[r²SCAN] La2O (P4/mmm) (remark: the crystal is unstable): energy released upon reaction with solid Ni = 0.94 eV per Ni atom